Calculated properties

* Be5Te3Se2 [I-4m2], Se vacancy, in the growth that favours it most: r2SCAN with HSE06 band edges defect formation energy at the valence band maximum (q = +2) 0.75 eV, defect formation energy at the valence band maximum (q = +1) 2.03 eV, defect formation energy at the valence band maximum (q = 0) 3.49 eV
* α-PbO [P4/nmm], Bi on Pb's site, in the growth that favours it most: r2SCAN+rVV10 with HSE06 band edges (remark: further charges may be stable) defect formation energy at the valence band maximum (q = +1) -1.09 eV, defect formation energy at the valence band maximum (q = 0) 0.78 eV
* Li2Mg2(SO4)3 [Pbcn], interstitial H, in the growth that favours it most: r2SCAN with HSE06 band edges defect formation energy at the valence band maximum (q = +1) -1.96 eV, defect formation energy at the valence band maximum (q = 0) 3.12 eV, defect formation energy at the valence band maximum (q = -1) 6.43 eV
* Ag3PSe4 [No. 31], arsenic dopant on a selenium site, site 4b at 0.23 0.64 0.5, in the growth that favours it most: r2SCAN with HSE06 band edges (remark: further charges may be stable) defect formation energy at the valence band maximum (q = 0) 1.41 eV, defect formation energy at the valence band maximum (q = -1) 2.23 eV
* ErPO4 [I41/amd], interstitial Er, in the growth that favours it most: r2SCAN with HSE06 band edges defect formation energy at the valence band maximum (q = +3) -5.31 eV, defect formation energy at the valence band maximum (q = +2) -0.87 eV, defect formation energy at the valence band maximum (q = +1) 2.81 eV, defect formation energy at the valence band maximum (q = 0) 8.63 eV, defect formation energy at the valence band maximum (q = -1) 13.47 eV, defect formation energy at the valence band maximum (q = -2) 20.43 eV
* BaGa2Si2O8 [No. 15], chromium dopant on a gallium site, site 8f at 0.13 0.43 0.89, in the growth that favours it most: r2SCAN with HSE06 band edges defect formation energy at the valence band maximum (q = +2) -2.93 eV, defect formation energy at the valence band maximum (q = +1) -1.85 eV, defect formation energy at the valence band maximum (q = 0) 1.47 eV, defect formation energy at the valence band maximum (q = -1) 6.36 eV, defect formation energy at the valence band maximum (q = -2) 12.08 eV
* CaZn3O4 [No. 8], nitrogen dopant on an oxygen site, site 2a at 0.31 0 0.29, in the growth that favours it most: r2SCAN with HSE06 band edges (remark: further charges may be stable) defect formation energy at the valence band maximum (q = +3) -0.58 eV, defect formation energy at the valence band maximum (q = +2) 0.41 eV, defect formation energy at the valence band maximum (q = 0) 2.21 eV, defect formation energy at the valence band maximum (q = -1) 3.98 eV
* Lu2O2(O2) [No. 12], carbon dopant on an oxygen site, site 4i at 0.4 0 0.55, in equilibrium with the phases into which the crystal would decompose: r2SCAN with HSE06 band edges defect formation energy at the valence band maximum (q = +2) 4.98 eV, defect formation energy at the valence band maximum (q = +1) 6.60 eV, defect formation energy at the valence band maximum (q = -1) 9.34 eV, defect formation energy at the valence band maximum (q = -2) 12.53 eV
* Ruddlesden-Popper SrLa2Al2O7, fluorine dopant on an oxygen site, site 2b at 0 0 0.5, in the growth that favours it most: r2SCAN with HSE06 band edges (remark: further charges may be stable) defect formation energy at the valence band maximum (q = +1) -3.28 eV, defect formation energy at the valence band maximum (q = 0) 1.07 eV
* ordered Cu3Ta0.5Nb0.5Se4 [No. 216], copper on the niobium site, in the growth that favours it most: r2SCAN with HSE06 band edges defect formation energy at the valence band maximum (q = -1) 2.15 eV, defect formation energy at the valence band maximum (q = -2) 4.13 eV, defect formation energy at the valence band maximum (q = -3) 6.84 eV
* Cu2In2SeS3 [C2], S on Se's site, in the growth that favours it most: r2SCAN with HSE06 band edges defect formation energy at the valence band maximum (q = 0) -0.01 eV
* 3C-carborundum [No. 216], antimony dopant on a silicon site, in the growth that favours it most: r2SCAN with HSE06 band edges (remark: further charges may be stable) defect formation energy at the valence band maximum (q = +1) 1.43 eV, defect formation energy at the valence band maximum (q = 0) 3.61 eV